Computed values

Q: What does r²SCAN+rVV10 give for GaPSe3S (P1)?
A: The S_vib at 50 K is 28.2 J/(mol K), the S_vib at 100 K is 73.8 J/(mol K), the S_vib at 200 K is 146.4 J/(mol K), the S_vib at 298 K is 197.4 J/(mol K), the S_vib at 600 K is 295.8 J/(mol K) and the S_vib at 1000 K is 370.8 J/(mol K).